- TaSiC2 in P3m1: PET-OMAD-S (machine-learned potential) unit cell volume 146.4 Å³, number of formula units Z 3